First-principles data

compound	space group	method	result
Ag5Au4In	C2/m, no. 12	DFT-r2SCAN	density of states at the Fermi level with spin-orbit coupling 0.25 per eV per atom
Ca2PtCu3Ga4	P-4m2, no. 115	DFT-r2SCAN	density of states at the Fermi level with spin-orbit coupling 0.41 per eV per atom
Pt4CuZnAl2	R-3m, no. 166	DFT-r2SCAN	density of states at the Fermi level with spin-orbit coupling 0.43 per eV per atom; atomization energy per atom with SOC 4.86 eV atom⁻¹
Y3SbSe2	P-3m1, no. 164	r2SCAN+rVV10	density of states at the Fermi level with spin-orbit coupling 0.39 per eV per atom
Hf2MoC3	P-3m1, no. 164	DFT-r2SCAN	density of states at the Fermi level with spin-orbit coupling 0.21 per eV per atom
Pt5Cu6Ag	Cmmm, no. 65	DFT-r2SCAN	density of states at the Fermi level with spin-orbit coupling 0.54 per eV per atom
Zr2Ir3PtSi4	P-4m2, no. 115	DFT-r2SCAN	density of states at the Fermi level with spin-orbit coupling 0.30 per eV per atom; atomization energy per atom with SOC 6.38 eV atom⁻¹
BaSr5Au3	P2/m, no. 10	DFT-r2SCAN	density of states at the Fermi level with spin-orbit coupling 0.59 per eV per atom
CaCoTa2N4	Cmcm, no. 63	DFT-r2SCAN	density of states at the Fermi level with spin-orbit coupling 0.06 per eV per atom; atomization energy per atom with SOC 6.20 eV atom⁻¹
Ba4Pt3Cu	Pmm2, no. 25	DFT-r2SCAN	density of states at the Fermi level with spin-orbit coupling 0.33 per eV per atom
ZrAuGa	P63/mmc	DFT-r2SCAN	density of states at the Fermi level with spin-orbit coupling 0.60 per eV per atom
BiCu6S6	Cm, no. 8	DFT-r2SCAN	density of states at the Fermi level with spin-orbit coupling 0.60 per eV per atom
Rh5Pd2Pt5	C2/m, no. 12	DFT-r2SCAN	density of states at the Fermi level with spin-orbit coupling 1.39 per eV per atom
K5BaI6	C2/m, no. 12	r2SCAN+rVV10	density of states at the Fermi level with spin-orbit coupling 0.44 per eV per atom
LaPdPt4	P-6m2, no. 187	DFT-r2SCAN	density of states at the Fermi level with spin-orbit coupling 0.65 per eV per atom
La5CuPb3	P63/mcm	DFT-r2SCAN	density of states at the Fermi level with spin-orbit coupling 0.71 per eV per atom
Ni2Pt5Si	Pbam, no. 55	DFT-r2SCAN	density of states at the Fermi level with spin-orbit coupling 0.49 per eV per atom; atomization energy per atom with SOC 5.23 eV atom⁻¹
TiFePt2	I4/mmm, no. 139	DFT-r2SCAN	density of states at the Fermi level with spin-orbit coupling 0.51 per eV per atom; atomization energy per atom with SOC 5.65 eV atom⁻¹
RbCaMn2I8	P-3, no. 147	r2SCAN+U+rVV10	density of states at the Fermi level with spin-orbit coupling 0.58 per eV per atom
MgHfZn	P4/nmm, no. 129	DFT-r2SCAN	density of states at the Fermi level with spin-orbit coupling 0.49 per eV per atom; atomization energy per atom with SOC 3.19 eV atom⁻¹
Sn3Sb	C222, no. 21	r2SCAN+rVV10	density of states at the Fermi level with spin-orbit coupling 0.52 per eV per atom
Cr3RuIr4	Pmma, no. 51	DFT-r2SCAN	density of states at the Fermi level with spin-orbit coupling 0.69 per eV per atom; atomization energy per atom with SOC 5.49 eV atom⁻¹
Ba2SrSbO6	Fm-3m, no. 225	DFT-r2SCAN	density of states at the Fermi level with spin-orbit coupling 0.56 per eV per atom
YRuIrP2	I-4m2, no. 119	DFT-r2SCAN	density of states at the Fermi level with spin-orbit coupling 0.32 per eV per atom; atomization energy per atom with SOC 5.73 eV atom⁻¹
Hf2InC MAX phase	P63/mmc	DFT-r2SCAN	density of states at the Fermi level with spin-orbit coupling 0.23 per eV per atom
ordered ZrTe0.5Se0.5	P4mm, no. 99	DFT-r2SCAN	density of states at the Fermi level with spin-orbit coupling 0.55 per eV per atom
Ba2SnBi3	Pnma, no. 62	r2SCAN+rVV10	density of states at the Fermi level with spin-orbit coupling 0.40 per eV per atom
VWMn2	P4/mmm	DFT-r2SCAN	density of states at the Fermi level with spin-orbit coupling 0.76 per eV per atom; atomization energy per atom with SOC 4.63 eV atom⁻¹
Mo5Pt4	I4/mmm, no. 139	DFT-r2SCAN	density of states at the Fermi level with spin-orbit coupling 0.74 per eV per atom
tantalum triselenide (TaSe3)	P21/m, no. 11	r2SCAN+rVV10	density of states at the Fermi level with spin-orbit coupling 0.14 per eV per atom
Ca8Pt2Sn	C2/m, no. 12	DFT-r2SCAN	density of states at the Fermi level with spin-orbit coupling 0.47 per eV per atom
orthorhombic perovskite PbRuO3	Pnma, no. 62	DFT-r2SCAN	density of states at the Fermi level with spin-orbit coupling 0.28 per eV per atom